Computed values

[r2SCAN shifted to the HSE06 gap] trigonal GdYO2S [P3m1]: direct optical absorption onset E_onset at 1 μm⁻¹ = 4.62 eV, theoretical absorption threshold measured from the band-gap energy = 0.50 eV, direct optical absorption onset E_onset at 10 μm⁻¹ = 5.15 eV, 589 nm absorption coefficient due to k-conserving transitions = 0.00 per μm, theoretical maximum power conversion efficiency of a 0.5 μm thick solar cell from direct absorption = 0.0 %
[DFT (r2SCAN)] Sc3MnGa2 [Cmmm]: mean atomic spin moment of manganese including its induced spin density = 2.94 Bohr magnetons
[r2SCAN+U] orthorhombic GdTi2O5 [Pbam]: ratio of bulk to shear moduli (K/G) = 2.24, longitudinal speed of sound = 6.61 km/s, transverse sound velocity = 3.50 km/s, mean sound velocity vm = 3.91 km/s, Debye characteristic temperature = 509 K, minimum phonon thermal conductivity = 1.4 W/mK
[DFT (LDA)] Lu2AgSi3 [Imm2]: bulk modulus B0 = 114 GPa
[ensemble Monte Carlo (on r2SCAN's valleys corrected by HSE06, with an input set by hand)] GaAlS3 [Cc], bands: hse06, direction: fastest, kelvin: 300, field: 100, length: 50, height: 0.35 (remark: with an input chosen by hand): electron ⟨v⟩ over the first 50 nm travelled at F = 100 kV/cm = 1.13 10⁷ cm/s, Monte Carlo electron mobility along the field = 180 cm²/Vs
[r2SCAN+rVV10] I4/mcm W2B(001) on P-31m PbSb2O6(10-12) (remark: this method failed a lab check: work of separation): work of separation = 2.98 J/m^2
[r2SCAN+U] monoclinic LiNiF4 [C2/m]: critical temperature for antiferromagnetic order = 8.1 K, mean-field ordering temperature = 19 K, TCW = -15 K, spin-wave bandwidth = 11 meV, maximum magnon velocity = 4.0 km/s, slowest spin-wave velocity vsw = 0.84 km/s
[r2SCAN+rVV10] monoclinic In5P3S3 [Cm]: density = 4.44 g cm⁻³, ΔE vs. competing phases = 44 meV/atom, cohesive energy (E_coh) = 3.51 eV atom⁻¹
[DFT (r2SCAN)] orthorhombic BaGe6 [Cmcm]: ε2^inter(0.5 eV) = 20, ε2^inter(0.75 eV) = 9.5, ε2^inter(1 eV) = 11, ε2^inter(1.25 eV) = 10, ε2^inter(1.5 eV) = 11, ε2^inter(2 eV) = 22
[r2SCAN + spin-orbit coupling] LaMnGa6 [P4/mmm]: magnetocrystalline anisotropy coefficient = -0.56 MJ/m³, MCA energy = -0.53 meV per magnetic atom, spin magnetization = 0.23 T
[PET-MAD-S 1.6 (machine-learned potential)] trigonal CsAlAsH [P3m1]: volume per atom = 25 Å^3/atom
[hybrid DFT (HSE06)] monoclinic PdSiSeS2 [C2/m]: theoretical smallest direct band-gap energy Eg,dir = 2.42 eV, theoretical electronic band gap Eg with SOC included = 2.20 eV
[r2SCAN with HSE06 band edges] orthorhombic AgGaS2 (silver gallium disulfide) [Pna2_1], Ga self-interstitial (remark: further charges may be stable): PL FWHM (300 K, electron capture, initial charge +2) = 0.33 eV
[DFT (r2SCAN)] tetragonal HfPtAl5 [P4/mmm]: ε2^inter(0.5 eV) = 54, ε2^inter(0.75 eV) = 33, ε2^inter(1 eV) = 23, ε2^inter(1.25 eV) = 22, ε2^inter(1.5 eV) = 27, ε2^inter(2 eV) = 19
[DFT (r2SCAN)] cubic ScRu2Si [Fm-3m]: bulk modulus B0 = 212 GPa
[r2SCAN+rVV10] HfZrO4 (10-2) [P2_1] [ferroelectric hafnia (210)] covered by YTaO4 (001) [P2/c]: work of separation = 1.77 J/m^2, minimum interfacial distance = 2.10 Å, interfacial dipole energy = 0.0270 eV